Computed values

- FePtNi2 (F222, #22): PBEsol unit cell volume (16 atoms) 190.6 Å³